First-principles data

LaNiGeH (Cc), element: H by PBE → energy above rivals once emptied of H -40 meV per atom